Computed values

| compound | symmetry | case | functional | magnetic moment (q = +1) [Bohr magnetons] | magnetic moment (q = 0) [Bohr magnetons] | magnetic moment (q = -1) [Bohr magnetons] |
|---|---|---|---|---|---|---|
| wurtzite GaN | P63mc, No. 186 | complex formed by the N self-interstitial and a P-on-N substitution (N(i)–P(N)) | HSE | 0 | 1 | 0 |